r2SCAN+rVV10 predicts that Sr₆AgN (C2/m, no. 12) has an elastic constant (C46) of -2.0 GPa. r2SCAN predicts that strontium aluminate (P6₃, no. 173) has an elastic constant (C11) of 164 GPa, an elastic constant (C12) of 78.2 GPa, an elastic constant (C13) of 46.6 GPa, an elastic constant (C33) of 135 GPa and an elastic constant (C44) of 46.6 GPa. r2SCAN+rVV10 gives CaLaTe₂ (R-3m, no. 166) an elastic constant (C11) of 84.8 GPa, an elastic constant (C12) of 25.5 GPa, an elastic constant (C13) of 39.6 GPa, an elastic constant (C33) of 72.0 GPa, an elastic constant (C44) of 42.8 GPa and an elastic constant (C14) of 19.0 GPa. r2SCAN gives BaYCuSeS2 (Cmcm) (remark: elastically unstable) an elastic constant (C44) of -10.8 GPa, an elastic constant (C55) of 31.8 GPa and an elastic constant (C66) of 42.5 GPa. r2SCAN gives sodium tetrahydroborate (Pnma, no. 62) an elastic constant (C44) of 13.6 GPa, an elastic constant (C55) of 13.5 GPa and an elastic constant (C66) of 12.6 GPa. r2SCAN predicts that ScRhIrZn (Pmmm, no. 47) has an elastic constant (C11) of 243 GPa, an elastic constant (C12) of 155 GPa, an elastic constant (C13) of 153 GPa, an elastic constant (C22) of 271 GPa, an elastic constant (C23) of 122 GPa and an elastic constant (C33) of 280 GPa. r2SCAN gives TaVGa (Imma, no. 74) an elastic constant (C11) of 273 GPa, an elastic constant (C12) of 103 GPa, an elastic constant (C13) of 125 GPa, an elastic constant (C22) of 307 GPa, an elastic constant (C23) of 132 GPa and an elastic constant (C33) of 312 GPa. r2SCAN+U predicts that Ba3CrTa2O9 (C2/m) has an elastic constant (C44) of 79.9 GPa, an elastic constant (C55) of 70.6 GPa, an elastic constant (C66) of 83.2 GPa, an elastic constant (C15) of 23.2 GPa, an elastic constant (C25) of 3.3 GPa and an elastic constant (C35) of 25.2 GPa.